DFT results

According to r²SCAN, BaLaRhO4 in I4mm (remark: has imaginary modes; without LO-TO splitting) has a highest-frequency Γ mode without LO–TO splitting of 582 cm⁻¹.

According to r²SCAN, a Sr3Cu2Fe2O5S2(001) slab in I4/mmm (outermost layer a half layer of Cu, subsurface S) has a change in distance of the outermost Cu atoms from the slab midplane on relaxation of -0.56 angstrom.

According to r²SCAN, AgIr(SO4)2 in C2/m has a mean Bader effective charge Q_B of Ag of 0.82 e, a mean Bader effective charge Q_B of Ir of 1.65 e, a mean Bader effective charge Q_B of S of 4.04 e and a mean Bader effective charge Q_B of O of -1.32 e.

At the r²SCAN level, Cr2NiIn in R-3m shows a calculated band gap of 0.0 eV.

At the r²SCAN+rVV10 with HSE06 band edges level, BiOBr on ZrSeS shows a conduction band offset (BiOBr relative to ZrSeS) of 0.0478 eV.

According to r²SCAN, MnS2 in Pnnm (remark: metallic, and in good metals electrons carry most of the heat) has a bulk-to-shear modulus ratio of 2.09, a longitudinal acoustic velocity of 5.70 km s⁻¹, a shear wave velocity of 3.08 km s⁻¹, a Debye sound velocity v_D of 3.44 km s⁻¹, a characteristic Debye temperature Θ of 395 K and a minimal lattice thermal conductivity (k_min) of 0.98 W/mK.

According to r²SCAN, SrPdF6 in Fm-3m (+3% biaxial (001) strain at constant perpendicular cell length) has a mean nearest-neighbor separation of 1.979 angstrom, a shortest F nearest-neighbour distance of 1.912 angstrom and a maximum first-shell bond length around fluorine of 1.926 angstrom.

At the r²SCAN+rVV10 level, Cs3HIBr in P21/m shows a mean Bader effective charge Q_B of Cs of 0.80 e, a mean Bader effective charge Q_B of H of -0.75 e, a mean Bader effective charge Q_B of I of -0.82 e and a mean Bader effective charge Q_B of Br of -0.84 e.